crystal & space group & system & functional & remark & substitutional energy [eV] \\
\hline
SrAsH & P2$_1$/m, No. 11 & selenium-on-arsenic substitution, 1 in every 16 substituted & DFT-HSE06 & doubtful: it includes the strain energy of another functional's geometry & 0.1 \\
NbMoS$_3$Se & Cm, No. 8 & bismuth-on-selenium substitution (next to 3 Mo), 1 in every 6 substituted & r²SCAN+rVV10 & - & 2.0 \\
α-As$_2$Te$_3$ & C2/m, No. 12 & aluminum-on-arsenic substitution (3-fold site), 1 in every 12 substituted & LAK & doubtful: it includes the strain energy of another functional's geometry & -0.8 \\
Sc$_2$AlSi$_2$ & C2/m, No. 12 & antimony-on-silicon substitution, 1 in every 12 substituted & DFT-PBEsol & - & 0.7 \\
MnSe & Amm2, No. 38 & antimony-on-selenium substitution (5-fold site), 1 in every 12 substituted & DFT-r2SCAN & - & 2.4 \\
delafossite AgAlO$_2$ & R$\bar{3}$m, No. 166 & zinc-on-aluminum substitution, 1 in every 7 substituted & DFT-r2SCAN & - & 5.6 \\
antiperovskite Sc3InN & Pm-3m & W substituting for In, 1 in 8 & PET-MAD-S 1.6 (machine-learned potential) & - & 2.4 \\
LaTi$_3$O$_7$ & P2$_1$/m, No. 11 & nitrogen-on-oxygen substitution (site 5 of 7), 1 in every 28 substituted & DFT-PBEsol & - & 2.6 \\
CaMn$_2$SnO$_6$ & R3, No. 146 & cobalt-on-manganese substitution (site 2 of 2), 1 in every 8 substituted & DFT-PBEsol & doubtful: two programs disagree under PBEsol & 1.7 \\
SnSe$_5$ & C2/m, No. 12 & lead-on-tin substitution, 1 in every 6 substituted & PET-OMat-S (machine-learned potential) & doubtful: it includes the strain energy of another functional's geometry & 1.0 \\
YAlGe & I4/mmm, No. 139 & hafnium-on-yttrium substitution, 1 in every 10 substituted & DFT-HSE06 & doubtful: it includes the strain energy of another functional's geometry & 0.9 \\
TiAu4 & C2/m & Cr substituting for Ti, 1 in 6 & DFT-HSE06 & - & 0.7 \\
SbTaO4 & Pnna & W substituting for Ta, 1 in 8 & DFT-PBEsol & - & 3.3 \\
RaAs$_3$ & C2/m, No. 12 & lanthanum-on-radium substitution, 1 in every 8 substituted & PET-MAD-S 1.6 (machine-learned potential) & - & -0.6 \\
Cu$_3$AsS$_4$ & P$\bar{4}$3m, No. 215 & vanadium-on-arsenic substitution, 1 in every 4 substituted & DFT-HSE06 & - & -2.5 \\
CrPd$_3$Au$_2$ & P2/m, No. 10 & silver-on-palladium substitution (next to 6 Au, 2 Cr and 4 Pd), 1 in every 12 substituted & DFT-r2SCAN & - & 0.1 \\
Ti$_5$Te$_4$ & I4/m, No. 87 & hafnium-on-titanium substitution (7-fold site), 1 in every 15 substituted & TPSS & doubtful: it includes the strain energy of another functional's geometry & 0.2 \\
Fe3Co4Al & P4/mmm & Ru substituting for Co, 1 in 16 & SOGGA & doubtful: it includes the strain energy of another functional's geometry & 0.5 \\
scheelite-type BaWO4 & I41/a & Hf substituting for W, 1 in 4 & r²SCAN+rVV10 & - & 2.8 \\
chalcopyrite CuInS2 & I-42d & Li substituting for Cu, 1 in 8 & PET-OMAD-S (machine-learned potential) & - & -1.7 \\
B2 RuAl & - & zirconium-on-aluminum substitution, 1 in every 16 substituted & AM05 & doubtful: it includes the strain energy of another functional's geometry & -0.1 \\
Au$_2$InSn$_3$ & P$\bar{6}$m2, No. 187 & mercury-on-gold substitution (next to 1 Au, 1 In and 6 Sn), 1 in every 12 substituted & DFT-r2SCAN & doubtful & 0.7 \\
Sr2IrAuC & P4/mmm & Ca substituting for Sr, 1 in 12 & DFT-HSE06 & - & -0.1 \\
HfNb$_2$C$_3$ & P$\bar{3}$m1, No. 164 & zirconium-on-niobium substitution, 1 in every 8 substituted & DFT-r2SCAN & - & -0.8 \\
Ca$_2$Ag$_4$ZnAl$_3$ & P$\bar{4}$m2, No. 115 & lead-on-silver substitution (site 3 of 3), 1 in every 16 substituted & DFT (LDA) & doubtful: it includes the strain energy of another functional's geometry & 0.0 \\
M-YTaO$_4$ & - & vanadium-on-tantalum substitution, 1 in every 4 substituted & DFT-PBEsol & doubtful: two programs disagree under PBEsol & 1.9 \\
ordered Hf$_{0.5}$Zr$_{0.5}$SnSe$_4$ & P3m1, No. 156 & antimony-on-tin substitution (site 1 of 2), 1 in every 6 substituted & DFT (LDA) & doubtful: it includes the strain energy of another functional's geometry & 0.7 \\
BaPt$_2$ & Fd$\bar{3}$m, No. 227 & iron-on-platinum substitution, 1 in every 16 substituted & DFT-r2SCAN & - & 1.9 \\
La$_2$CuO$_4$ & Cmce, No. 64 & chromium-on-copper substitution, 1 in every 4 substituted & r²SCAN+rVV10 & doubtful: it includes the strain energy of another functional's geometry & -3.2 \\
V$_{15}$Ru & Pm$\bar{3}$m, No. 221 & iron-on-vanadium substitution (site 4 of 4), 1 in every 30 substituted & DFT-r2SCAN & - & 0.0 \\
ordered In$_{0.8}$Ga$_{0.2}$P$_{0.4}$As$_{0.6}$ & P1, No. 1 & germanium-on-phosphorus substitution (next to 1 Ga and 3 In), 1 in every 6 substituted & DFT-HSE06 & doubtful: it includes the strain energy of another functional's geometry & 1.8 \\
La$_2$STe$_2$ & Cmc2$_1$, No. 36 & selenium-on-tellurium substitution (10-fold site), 1 in every 12 substituted & DFT (LDA) & doubtful: it includes the strain energy of another functional's geometry & -0.6 \\